Calculated properties

Cd3Ni2F12 (space group R3)
functional: r²SCAN+U
ΔHf: -2.17 eV per atom

NaCu2S2 (space group P-3m1)
functional: r²SCAN
ΔHf: -0.65 eV per atom

monoclinic PdBF7 (space group P21, monoclinic)
functional: r²SCAN
ΔHf: -2.04 eV per atom

BaPb3Cl8 (space group Pm-3m)
functional: r²SCAN+rVV10
ΔHf: -1.82 eV per atom